* LaAuBi [C2/m]: r2SCAN+rVV10 absolute value of the nuclear quadrupole coupling constant of bismuth 236 MHz, maximum bismuth nuclear quadrupole resonance (NQR) frequency 36.5 MHz
* Ti$_{2}$CuIn [I4/mmm]: r2SCAN absolute value of the nuclear quadrupole coupling constant of indium 15.5 MHz, maximum indium nuclear quadrupole resonance (NQR) frequency 2.58 MHz
* Ba$_{2}$Pt$_{3}$InSn$_{4}$ [P-4m2]: r2SCAN absolute value of the nuclear quadrupole coupling constant of indium 198 MHz, maximum indium nuclear quadrupole resonance (NQR) frequency 33.0 MHz
* CaRuIrC2 [I-4m2]: r2SCAN absolute value of the nuclear quadrupole coupling constant of ruthenium 104 MHz, maximum ruthenium nuclear quadrupole resonance (NQR) frequency 31.2 MHz, carbon electric field gradient (V$_{zz}$) -0.43 ×10²¹ V/m²
* ZrAuZn [Immm]: r2SCAN absolute value of the nuclear quadrupole coupling constant of zinc 18.7 MHz, maximum zinc nuclear quadrupole resonance (NQR) frequency 5.57 MHz
* AlSBr [Pca2$_{1}$]: r2SCAN+rVV10 absolute value of the nuclear quadrupole coupling constant of sulfur 13.5 MHz, maximum sulfur nuclear quadrupole resonance (NQR) frequency 6.77 MHz, bromine electric field gradient (V$_{zz}$) 30.9 ×10²¹ V/m², η of the EFG at Br 0.05, absolute value of the nuclear quadrupole coupling constant of bromine 231 MHz, maximum bromine nuclear quadrupole resonance (NQR) frequency 115 MHz
* NaBa$_{2}$ReN$_{4}$ [P2$_{1}$/m]: r2SCAN absolute value of the nuclear quadrupole coupling constant of rhenium 236 MHz, maximum rhenium nuclear quadrupole resonance (NQR) frequency 69.2 MHz
* Pd$_{14}$GaAl [P4/mmm]: r2SCAN absolute value of the nuclear quadrupole coupling constant of aluminum 1.70 MHz, maximum aluminum nuclear quadrupole resonance (NQR) frequency 0.511 MHz